tetragonal Hg2Ca2Sr (I4/mmm) by GGA-PBEsol -> cell volume (10 atoms) 302.6 Å³
monoclinic Al2In4N4AsP (Cm) by DFT-LDA -> unit cell volume (24 atoms) 401.9 Å³
monoclinic Y5Ge2O12 (C2/m) by GGA-PBEsol -> unit-cell volume (38 atoms) 476.6 Å³
trigonal Ni4AsTe7 (P3m1) by r²SCAN -> volume of the conventional unit cell (12 atoms) 275.6 Å³, volume per atom 22.97 Å³